Simulation summary

Formula & Symmetry & Method & Result \\
\hline
CuLi & P6/mmm, no. 191 & r2SCAN meta-GGA & cell volume V (6 atoms) 93.72 Å³ \\
CuMn & P4/mmm, no. 123 & r2SCAN meta-GGA & cell volume V (Z = 1) 25.88 Å³ \\
Cl$_{3}$I$_{3}$Lu$_{2}$ & R3, no. 146 & r2SCAN+rVV10 & cell volume V (hexagonal axes) 2202 Å³; number of atoms in the cell 48 \\
Th3P4-type La$_{3}$S$_{4}$ & - & LAK & cell volume V 702.2 Å³; number of atoms in the cell 28 \\
BiLi$_{2}$NbO$_{6}$ & R3, no. 146 & DFT (PBE) & cell volume V (hexagonal axes, 30 atoms) 369.1 Å³ \\
HgLi$_{6}$O$_{4}$ & P4$_{2}$/nmc, no. 137 & MACE-MPA-0 (machine-learned potential) & cell volume V 230.1 Å³; number of atoms in the cell 22 \\
ZnCdSi2As4 & I-4 & DFT (PBEsol) & cell volume V 360.9 Å³; number of formula units Z 2; volume per atom 22.56 Å³ \\
L1₂-ordered AgPd$_{3}$ & - & EAM (force field) & cell volume V 60.68 Å³; number of formula units Z 1 \\
Ni & Fm-3m & DFT (PBE) & cell volume V (4 atoms) 44.17 Å³; volume per atom 11.04 Å³ \\
luzonite-type In3GaAs4 & P-43m & r2SCAN+rVV10 & cell volume V 213.2 Å³; number of formula units Z 1 \\
CSi$_{8}$Sn & R3m, no. 160 & vdW-DF3-opt2 & cell volume V (hexagonal axes) 586.3 Å³; number of formula units Z 3 \\
Al$_{2}$NbTa$_{3}$V$_{6}$ & R3m, no. 160 & r2SCAN meta-GGA & cell volume V (hexagonal axes, 36 atoms) 543.5 Å³ \\
AlGa$_{3}$O$_{6}$ & R$\bar{3}$, no. 148 & HSE06 hybrid DFT & cell volume V (hexagonal axes, 60 atoms) 559.8 Å³ \\
ScCrC2 & P63/mmc & MACE-MPA-0 (machine-learned potential) & cell volume V 80.74 Å³; number of atoms in the cell 8 \\
IrPt3Al2 & Pmma & r2SCAN meta-GGA & cell volume V 345.1 Å³; number of atoms in the cell 24 \\
Li4WO4 & I4/m & PET-OMat-S (machine-learned potential) & cell volume V (18 atoms) 193.2 Å³ \\
Nb$_{2}$Pd$_{3}$Pt & Pmm2, no. 25 & DFT (PBEsol) & cell volume V 91.94 Å³; number of atoms in the cell 6; volume per atom 15.32 Å³ \\
In$_{2}$NbRh$_{3}$ & P4/mmm, no. 123 & DFT (PBEsol) & cell volume V (Z = 1) 95.69 Å³ \\
CoH$_{6}$La & R$\bar{3}$m, no. 166 & MS2 & cell volume V (hexagonal axes) 200.2 Å³; number of atoms in the cell 24 \\
NSnTi$_{3}$ & Pm$\bar{3}$m, no. 221 & r2SCAN meta-GGA & cell volume V (5 atoms) 74.40 Å³; volume per atom 14.88 Å³ \\
F$_{2}$ORu & Cmmm, no. 65 & r2SCAN meta-GGA & cell volume V (48 atoms) 914.4 Å³ \\
BiCdSe2I & C2/m & r2SCAN+rVV10 & cell volume V 582.4 Å³; number of formula units Z 4 \\
LiFeS2 & R3 & r2SCAN meta-GGA & cell volume V (hexagonal axes) 867.6 Å³; number of atoms in the cell 36 \\
GaSb$_{2}$Ti$_{5}$ & I4/mcm, no. 140 & r2SCAN meta-GGA & cell volume V 563.5 Å³; number of atoms in the cell 32 \\